First-principles data

[r²SCAN+rVV10] cubic ZrN (100) on a tetragonal Sr4As2O (001) substrate (remark: this method failed a lab check: work of separation): work of separation (WoS) = 0.792 J m-2
[r2SCAN] BaCuAu [P-6m2]: C11 = 85.9 GPa, C12 = 47.2 GPa, C13 = 34.6 GPa, C33 = 59.9 GPa, C44 = 23.8 GPa
[r2SCAN] Mn4Fe2GaGe [Amm2]: max. atomic moment = 3.25 Bohr magnetons, magnetization = 1.94 T, magnitude of the spin polarization at the Fermi level = 28 %, energy advantage of parallel spin alignment over the best alternative arrangement = 35 meV per magnetic atom
[r²SCAN+rVV10] KAgBeCl4 [P21/m]: energy above hull (E_hull) = 12 meV/atom, atomization energy per atom = 3.49 eV per atom, density = 3.08 g/cm3
[r2SCAN] BiIrSb [P2_1/c, no. 14]: formation energy = -0.26 eV per atom
[r²SCAN with HSE06 band edges] BaPdTeO6 [P312], Ho on Pd's site (remark: further charges may be stable): unpaired electron count excluding 4f shells at charge 0 = 1, unpaired electron count excluding 4f shells at charge -1 = 0.00
[r²SCAN+U] PdNiMgF6 [P4_2nm, no. 102]: bulk modulus B_0 = 109 GPa
[r2SCAN] Sr3CoC3N3 [P6_3/m, no. 176]: m_h* (ab plane) = 4.4 m_0, hole effective mass along the c axis = 3.2 m_0
[r²SCAN+rVV10 with HSE06 band edges] C14H11LiO4 [P-1], N on O's site, site 2i at 0.47 0.93 0.12: ZPL position for electron capture by a center of charge 0 = 2.27 eV, classical electron capture barrier ΔE_b (initial charge 0) = 0.02 eV
[r²SCAN+rVV10] Mo6NiTe6 [C2/m, no. 12]: formation energy = -0.21 eV per atom
[PBEsol] NiZnGa4 [I4/mcm]: density = 7.39 g/cm3, energy relative to competing phases = 3 meV/atom, electronic DOS g(E_F) = 0.33 per eV per atom
[r2SCAN] AlGa2ScO6 [C2/c, no. 15]: average Bader volume per Sc atom = 8.2 Å³, average Bader volume per Ga atom = 8.5 Å³, average Bader volume per Al atom = 3.3 Å³, average Bader volume per O atom = 13.1 Å³